Calculated properties

1. BaRhSb2 (Cmcm): r2SCAN+rVV10 conventional cell volume (Z = 4) 431.8 Å³, volume per atom 26.99 Å³
2. perovskite ZrLaO$_2$N: r2SCAN unit cell volume (Z = 4) 281.6 Å³
3. orthorhombic Al$_5$P$_3$Sb$_2$ (Imm2): PBEsol volume of the unit cell 470.9 Å³, number of formula units Z 2, volume per atom 23.54 Å³
4. aragonite (calcium carbonate): PBEsol unit-cell volume (20 atoms) 221.8 Å³, volume per atom 11.09 Å³
5. ScHf2Fe4Si4 (C2/m): r2SCAN cell volume V (Z = 2) 321.2 Å³, volume per atom 14.60 Å³
6. monoclinic WNbSe$_5$ (P2$_1$/m): GFN1-xTB (tight binding) unit-cell volume (14 atoms) 258.2 Å³
7. orthorhombic LiFe$_2$O$_5$B (Pbam): r2SCAN+U unit cell volume (Z = 4) 337.7 Å³, volume per atom 9.380 Å³
8. tetragonal PdCs$_5$O$_2$Se (P4/mmm): r2SCAN+rVV10 unit cell volume 323.2 Å³, number of formula units Z 1
9. LuWO5 (C2/c): r2SCAN+U volume of the conventional unit cell (28 atoms) 504.0 Å³
10. triclinic V$_7$O$_{13}$ (P$\bar{1}$): HSE06 volume of the unit cell 402.4 Å³, number of atoms in the cell 40
11. rhombohedral AlGaAsSb (R3m): PET-OMat-S (machine-learned potential) unit cell volume (hexagonal axes) 320.3 Å³, number of formula units Z 3
12. PtCu6 (R-3): EAM (force field) unit cell volume (hexagonal axes, 21 atoms) 244.8 Å³
13. monoclinic CoFe$_3$Ca$_2$Si$_2$P$_2$ (C2): PBEsol conventional cell volume (20 atoms) 282.9 Å³
14. Rh5Cd (P4/mmm): HSE06 cell volume 86.32 Å³, number of formula units Z 1
15. cubic Ni$_5$Co$_{24}$ (I$\bar{4}$3m): r2SCAN conventional cell volume 629.9 Å³, number of formula units Z 2, volume per atom 10.86 Å³
16. Sr3Mo2Al3 (Cmcm): r2SCAN conventional cell volume 4790 Å³, number of atoms in the cell 160
17. hexagonal Zr$_5$HfN$_6$ (P$\bar{6}$m2): PET-MAD-S 1.6 (machine-learned potential) unit cell volume 143.3 Å³, number of formula units Z 1, volume per atom 11.94 Å³
18. BaSr (Pm-3m): PBEsol cell volume V 110.0 Å³, number of atoms in the cell 2, volume per atom 55.00 Å³
19. SrCaAsI (R3m): LAK cell volume (hexagonal axes, Z = 3) 413.7 Å³, volume per atom 34.48 Å³
20. tetragonal HgMgSe$_2$ (I$\bar{4}$2d): HSE06 unit cell volume 445.3 Å³, number of atoms in the cell 16
21. Au2PCl (R3m): r2SCAN volume of the conventional unit cell (hexagonal axes) 269.2 Å³, number of formula units Z 3
22. cubic ZnAuNiPt (F$\bar{4}$3m): PBEsol unit cell volume (16 atoms) 221.4 Å³
23. CaCu2SiSe3Te (Ama2): PBEsol conventional cell volume 754.8 Å³, number of atoms in the cell 32, volume per atom 23.59 Å³
24. orthorhombic Ti$_2$Ta$_2$CN$_3$ (Pmm2): PBE unit cell volume (Z = 1) 82.93 Å³, volume per atom 10.37 Å³
25. CuAu-I ordered GaInAs$_2$ (P$\bar{4}$m2): TPSS cell volume V 104.7 Å³, number of formula units Z 1
26. monoclinic VCuSrF$_7$ (C2): PBE+U volume of the unit cell 531.2 Å³, number of atoms in the cell 40
27. orthorhombic Ta$_2$LiKS$_6$ (Cmmm): PBEsol volume of the conventional unit cell 411.6 Å³, number of formula units Z 2, volume per atom 20.58 Å³
28. tetragonal AlTiN$_2$ (P$\bar{4}$m2): PBEsol volume of the unit cell (4 atoms) 45.04 Å³, volume per atom 11.26 Å³
29. tetragonal NiLaBN (P4/nmm): r2SCAN+rVV10 conventional cell volume 102.9 Å³, number of formula units Z 2, volume per atom 12.86 Å³
30. tetragonal SrFI (P4/nmm): LDA unit cell volume (Z = 2) 146.9 Å³
31. orthorhombic Pd$_2$Ba$_2$Ge (Fdd2): r2SCAN volume of the conventional unit cell 1051 Å³, number of atoms in the cell 40, volume per atom 26.27 Å³
32. rhombohedral Ni$_7$Ca$_3$Ge$_2$ (R$\bar{3}$m): MACE-MPA-0 (machine-learned potential) unit cell volume (hexagonal axes, 36 atoms) 556.5 Å³, volume per atom 15.46 Å³